According to r²SCAN+rVV10 shifted to the HSE06 gap, monoclinic AgInZrSe₃ in No. 11 has an index of refraction for 589 nm light polarized perpendicular to the bc-plane of 3.66, a refractive index nb at 589 nm of 4.19 and a refractive index at 589 nm for light polarized along c of 5.13.
At the r²SCAN+U shifted to the HSE06 gap level, tetragonal Nd₂NiO₄ in No. 139 shows an ordinary index no at 589 nm (E ⊥ c) of 2.17 and a refractive index at 589 nm for light polarized along c of 2.26.
At the r²SCAN shifted to the HSE06 gap level, rhombohedral CaGeO₃ in No. 148 shows an ordinary index no at 589 nm (E ⊥ c) of 1.87 and a refractive index at 589 nm for light polarized along c of 1.84.
According to r²SCAN shifted to the HSE06 gap, rhombohedral Rb₄Ac₃PuO₈ in No. 166 has an ordinary index no at 589 nm (E ⊥ c) of 1.96 and a refractive index at 589 nm for light polarized along c of 1.85.
According to r²SCAN+rVV10 shifted to the HSE06 gap, tetragonal C₇H₈N₂ in No. 82 has an ordinary index no at 589 nm (E ⊥ c) of 1.80 and a refractive index at 589 nm for light polarized along c of 1.90.
According to r²SCAN shifted to the HSE06 gap, orthorhombic LiCuSe in No. 62 has an index of refraction for a-polarized light (589 nm) of 3.03, a refractive index nb at 589 nm of 3.01 and a refractive index at 589 nm for light polarized along c of 3.16.
According to r²SCAN+rVV10 shifted to the HSE06 gap, AlSiPS in P3m1 has an ordinary index no at 589 nm (E ⊥ c) of 2.94 and a refractive index at 589 nm for light polarized along c of 2.65.
According to r²SCAN+rVV10 shifted to the HSE06 gap, monoclinic Ca(XeF₂)₄(AsF₆)₂ in No. 4 has a refractive index at 589 nm at 20° to the c axis of 1.54, a refractive index nb at 589 nm of 1.56 and a n (λ = 589 nm, E at 41° to a) of 1.61.